Calculated properties

Crystal; Space group; Case; Theory; Remark; Result
Ca2BiGaO6; P21/c, No. 14; F-for-O substitution (F_O), 4e site (0.26, 0.7, 0.05), in equilibrium with the decomposition products of the host; r2SCAN with HSE06 band edges; further charges may be stable; E_form at the VBM (q = +1) -1.15 eV
Sm2CoScO6; P21/c; Sc vacancy, in the growth that favours it most; r2SCAN with HSE06 band edges; -; E_form at the VBM (q = -3) 7.35 eV
olivine-type Mg2GeS4; -; S self-interstitial (S_i), in the growth limit that most favours this defect; r2SCAN with HSE06 band edges; -; E_form at the VBM (q = -2) 7.74 eV
pseudocubic Si3P4; P-43m, No. 215; O-for-P substitution (O_P), in the growth limit that most favours this defect; r2SCAN with HSE06 band edges; -; "E_form at the VBM (q = +1) 1.87 eV; E_form at the VBM (q = 0) 2.52 eV; E_form at the VBM (q = -1) 3.47 eV"
Ge(TeO3)2; P21/c, No. 14; Cr-for-Te substitution (Cr_Te), in the growth limit that most favours this defect; r2SCAN with HSE06 band edges; -; "E_form at the VBM (q = +2) -0.34 eV; E_form at the VBM (q = +1) 0.84 eV; E_form at the VBM (q = 0) 3.13 eV; E_form at the VBM (q = -1) 5.89 eV; E_form at the VBM (q = -2) 10.54 eV"
cubic indium nitride; -; In on the N site (In_N), equilibrated with the crystal's decomposition phases; r2SCAN with HSE06 band edges; further charges may be stable; "E_form at the VBM (q = +1) 2.12 eV; E_form at the VBM (q = 0) 2.59 eV"
Sr3WN4; Pmn21, No. 31; La-for-Sr substitution (La_Sr), 4b site (0.24, 0.33, 0.5), under growth conditions most favorable to the defect; r2SCAN with HSE06 band edges; -; "E_form at the VBM (q = +1) -1.75 eV; E_form at the VBM (q = 0) 1.12 eV"
Hg2GeO4; Fddd, No. 70; N-for-O substitution (N_O), equilibrated with the crystal's decomposition phases; r2SCAN+rVV10 with HSE06 band edges; -; "E_form at the VBM (q = 0) 4.20 eV; E_form at the VBM (q = -1) 5.92 eV"
ZnSb2O6; P42/mnm; Pr on Zn's site, in the growth that favours it most; r2SCAN with HSE06 band edges; further charges may be stable; E_form at the VBM (q = 0) 2.51 eV
β-gallium oxide; -; N-for-O substitution (N_O), Wyckoff 4i, x = 0.5, y = 0, z = 0.76, growth conditions giving the defect its lowest formation energy; r2SCAN with HSE06 band edges; -; "E_form at the VBM (q = +1) 0.61 eV; E_form at the VBM (q = 0) 1.99 eV; E_form at the VBM (q = -1) 5.01 eV"
CuAu-ordered InAlAs2; P-4m2, No. 115; Sn-for-In substitution (Sn_In), in the growth limit that most favours this defect; r2SCAN+rVV10 with HSE06 band edges; -; "E_form at the VBM (q = +1) -0.63 eV; E_form at the VBM (q = 0) 0.89 eV; E_form at the VBM (q = -1) 2.89 eV"
ScWN3; R3c, No. 161; W self-interstitial (W_i), equilibrated with the crystal's decomposition phases; r2SCAN with HSE06 band edges; further charges may be stable; "E_form at the VBM (q = +6) -8.60 eV; E_form at the VBM (q = +5) -6.93 eV; E_form at the VBM (q = +4) -5.31 eV; E_form at the VBM (q = +3) -2.91 eV"
GaAl3O6; R-3; Co on Ga's site, in the growth that favours it most; r2SCAN with HSE06 band edges; -; "E_form at the VBM (q = +3) -1.88 eV; E_form at the VBM (q = +2) -1.85 eV; E_form at the VBM (q = +1) -1.38 eV; E_form at the VBM (q = 0) 0.19 eV; E_form at the VBM (q = -1) 3.92 eV; E_form at the VBM (q = -2) 10.43 eV"
SrMg2Sb2; P-3m1; Sr on Mg's site, in the growth that favours it most; r2SCAN+rVV10 with HSE06 band edges; -; E_form at the VBM (q = 0) 0.95 eV
Ag2Ga2SeS3; C2, No. 5; F-for-S substitution (F_S), 4c site (0.25, 0.23, 0.29), most favorable growth conditions for this defect; r2SCAN with HSE06 band edges; -; "E_form at the VBM (q = +1) 0.11 eV; E_form at the VBM (q = 0) 1.99 eV; E_form at the VBM (q = -1) 3.23 eV"
wurtzite cadmium sulfide; -; Cd on the S site (Cd_S), in the growth limit that most favours this defect; r2SCAN+rVV10 with HSE06 band edges; -; E_form at the VBM (q = +2) -0.72 eV
Sr3Mg2Cu2As4; P-3m1; Li on Sr's site, site 2c at 0 0 0.27, in the growth that favours it most; r2SCAN with HSE06 band edges; -; "E_form at the VBM (q = 0) 0.67 eV; E_form at the VBM (q = -1) 0.68 eV"
ε-bismuth oxide; -; O self-interstitial (O_i), in the growth limit that most favours this defect; r2SCAN with HSE06 band edges; further charges may be stable; "E_form at the VBM (q = +1) 1.23 eV; E_form at the VBM (q = 0) 1.81 eV; E_form at the VBM (q = -2) 4.41 eV"
BiCuO2; P21/m, No. 11; Pr-for-Bi substitution (Pr_Bi), in the growth limit that most favours this defect; r2SCAN+rVV10 with HSE06 band edges; -; E_form at the VBM (q = 0) 0.44 eV
Cu2HgSiTe3S; Cm; F on S's site, in the growth that favours it most; r2SCAN+rVV10 with HSE06 band edges; further charges may be stable; "E_form at the VBM (q = +1) 1.08 eV; E_form at the VBM (q = -1) 2.51 eV"
CaAl4S7; Pmn21, No. 31; interstitial H atom (H_i), in the growth limit that most favours this defect; r2SCAN with HSE06 band edges; -; "E_form at the VBM (q = +1) -0.70 eV; E_form at the VBM (q = -1) 4.21 eV"
monoclinic silicon arsenide; -; C-for-As substitution (C_As), Wyckoff 4i, x = 0.33, y = 0, z = 0.33, growth conditions giving the defect its lowest formation energy; r2SCAN+rVV10 with HSE06 band edges; -; "E_form at the VBM (q = +1) 2.77 eV; E_form at the VBM (q = 0) 2.20 eV; E_form at the VBM (q = -1) 2.58 eV"
CaMg2As2; P-3m1, No. 164; As self-interstitial (As_i), in the growth limit that most favours this defect; r2SCAN with HSE06 band edges; further charges may be stable; E_form at the VBM (q = -3) 7.94 eV
InGa2Te3; C2/m, No. 12; interstitial H atom (H_i), in the growth limit that most favours this defect; r2SCAN+rVV10 with HSE06 band edges; -; "E_form at the VBM (q = +1) 0.73 eV; E_form at the VBM (q = 0) 2.13 eV; E_form at the VBM (q = -1) 2.57 eV"
Cd3ZnTe4; I-42m, No. 121; N-for-Te substitution (N_Te), in the growth limit that most favours this defect; r2SCAN+rVV10 with HSE06 band edges; -; "E_form at the VBM (q = +1) 3.70 eV; E_form at the VBM (q = 0) 3.32 eV; E_form at the VBM (q = -1) 3.38 eV"
Sr3Ga2P4; C2/c, No. 15; O-for-P substitution (O_P), at (0.16, 0.08, 0.58), Wyckoff 8f, defect E_form minimized over allowed chemical potentials; r2SCAN with HSE06 band edges; -; "E_form at the VBM (q = +1) 0.60 eV; E_form at the VBM (q = -1) 2.82 eV"
barium antimonate; P-31m, No. 162; O self-interstitial (O_i), in the growth limit that most favours this defect; r2SCAN with HSE06 band edges; -; "E_form at the VBM (q = +4) 0.06 eV; E_form at the VBM (q = +3) -0.27 eV; E_form at the VBM (q = +1) 0.94 eV; E_form at the VBM (q = 0) 2.63 eV; E_form at the VBM (q = -1) 6.46 eV; E_form at the VBM (q = -2) 9.98 eV"
Sr4Bi2O; I4/mmm; Bi vacancy, in the growth that favours it most; r2SCAN+rVV10 with HSE06 band edges; By its imaginary polar vibration the perfect crystal would distort at 0 K, and these numbers are for the undistorted form; "E_form at the VBM (q = +2) -0.89 eV; E_form at the VBM (q = +1) -0.40 eV; E_form at the VBM (q = 0) 1.01 eV"
MgHgSn2P4; I-4; Li on Hg's site, in the growth that favours it most; r2SCAN+rVV10 with HSE06 band edges; -; "E_form at the VBM (q = 0) 0.98 eV; E_form at the VBM (q = -1) 1.01 eV"
Ba6SnNb4O18; R-3m, No. 166; K-for-Ba substitution (K_Ba), 6c site (0, 0, 0.36), most favorable growth conditions for this defect; r2SCAN with HSE06 band edges; further charges may be stable; E_form at the VBM (q = -1) 2.30 eV
Hf3GeO8; I-42m; O vacancy, site 8i at 0.21 0.21 0.41, in the growth that favours it most; r2SCAN with HSE06 band edges; -; "E_form at the VBM (q = +2) -4.27 eV; E_form at the VBM (q = +1) -0.95 eV; E_form at the VBM (q = 0) 1.49 eV; E_form at the VBM (q = -1) 7.10 eV"
Li2Ba2SbAs; P-6m2, No. 187; Mg-for-Li substitution (Mg_Li), 1d site at (1/3, 2/3, 0.5), at the chemical potential limit minimizing the defect formation energy; r2SCAN+rVV10 with HSE06 band edges; further charges may be stable; E_form at the VBM (q = +1) -0.50 eV